Computed values

Crystal  Symmetry  Functional  Remark  Theoretical optical band gap (G0W0-BSE) [eV]
FHNa6Se2  #225  G0W0 with the Bethe-Salpeter equation (from r2SCAN)  estimated for the indirect exciton, with the direct one at 4.87 eV  4.64
TiWO2(PO4)2  P4/n  G0W0 with the Bethe-Salpeter equation (from r2SCAN)  estimated for the indirect exciton, with the direct one at 3.82 eV  3.64